Calculated properties

| compound | space group | system | functional | remark | volume per atom [Å³ per atom] |
|---|---|---|---|---|---|
| HfNiRhPt | No. 47 | - | r²SCAN | - | 14.7 |
| SrCo4B4 | P42/n | - | r²SCAN | - | 10.5 |
| double perovskite LiBa2ReO6 | Fm-3m | - | r²SCAN | - | 13.4 |
| MnCo2Al3 | No. 65 | - | HISS | not the ground state | 12.9 |
| TaCo2Al | No. 225 | +2% (110) biaxial strain | OFR2 | - | 13.1 |
| ScWB4 | Immm | - | r²SCAN | - | 9.1 |
| Pd2AgB | No. 160 | - | r²SCAN | - | 14.1 |
| Sc2MnFeGe2 | No. 72 | - | r²SCAN | - | 17.0 |